r2SCAN+rVV10 gives monoclinic RbAgHfTeSeS in P21/m a colour CIELAB (L*) of 62, a colour CIELAB (a*) of -1, a colour CIELAB (b*) of -6 and a colour CIELAB (C*) of 6.

DFT (r2SCAN) gives rhombohedral Ta4Nb3 in R-3m a colour CIELAB (L*) of 72, a colour CIELAB (a*) of 3, a colour CIELAB (b*) of -5 and a colour CIELAB (C*) of 6.

DFT (r2SCAN) predicts that orthorhombic Sr2MgPt2Al in Ibam has a colour CIELAB (L*) of 84, a colour CIELAB (a*) of -2, a colour CIELAB (b*) of 16 and a colour CIELAB (C*) of 16.

DFT (r2SCAN) predicts that monoclinic PdInSn3 in C2/m has a colour CIELAB (L*) of 89, a colour CIELAB (a*) of 0.00, a colour CIELAB (b*) of 0.00 and a colour CIELAB (C*) of 0.00.

DFT (r2SCAN) gives monoclinic Y2PtAl in P21/m a colour CIELAB (L*) of 79, a colour CIELAB (a*) of -3, a colour CIELAB (b*) of 16 and a colour CIELAB (C*) of 16.

DFT (r2SCAN) gives tetragonal V5CrFe2 in I4/mmm a colour CIELAB (L*) of 80, a colour CIELAB (a*) of -1, a colour CIELAB (b*) of -1 and a colour CIELAB (C*) of 1.

DFT (r2SCAN) gives orthorhombic BaMgAl2Si in Imm2 a colour CIELAB (L*) of 77, a colour CIELAB (a*) of 2, a colour CIELAB (b*) of -5 and a colour CIELAB (C*) of 5.

DFT (r2SCAN) gives tetragonal La2PtAg in P4/mmm a colour CIELAB (L*) of 77, a colour CIELAB (a*) of -7, a colour CIELAB (b*) of 6 and a colour CIELAB (C*) of 9.

r2SCAN+rVV10 gives Ba6Se3SCl2 in C2/m a colour CIELAB (L*) of 24, a colour CIELAB (a*) of -5, a colour CIELAB (b*) of -19 and a colour CIELAB (C*) of 20.

DFT (r2SCAN) predicts that trigonal Ni2PdSb6 in P-31m has a colour CIELAB (L*) of 86, a colour CIELAB (a*) of -2, a colour CIELAB (b*) of 0.00 and a colour CIELAB (C*) of 2.

DFT (r2SCAN) gives orthorhombic Zr2CuAl4 in Cmcm a colour CIELAB (L*) of 77, a colour CIELAB (a*) of -2, a colour CIELAB (b*) of 3 and a colour CIELAB (C*) of 4.

DFT (r2SCAN) predicts that tetragonal Zr5Si2Sb in I4/mcm has a colour CIELAB (L*) of 73, a colour CIELAB (a*) of -1, a colour CIELAB (b*) of 2 and a colour CIELAB (C*) of 3.

DFT (r2SCAN) gives MgTaN2 in I41/amd a colour CIELAB (L*) of 74, a colour CIELAB (a*) of 16, a colour CIELAB (b*) of 38 and a colour CIELAB (C*) of 42.

DFT (r2SCAN) predicts that orthorhombic TaRuRhIr in Pmmm has a colour CIELAB (L*) of 81, a colour CIELAB (a*) of -1, a colour CIELAB (b*) of -4 and a colour CIELAB (C*) of 4.

DFT (r2SCAN) gives hexagonal ScRh6SiAs3 in P-6m2 a colour CIELAB (L*) of 76, a colour CIELAB (a*) of 2, a colour CIELAB (b*) of 0.00 and a colour CIELAB (C*) of 2.

DFT (r2SCAN) predicts that Ti4Ga2CN in P-3m1 has a colour CIELAB (L*) of 78, a colour CIELAB (a*) of -4, a colour CIELAB (b*) of 7 and a colour CIELAB (C*) of 8.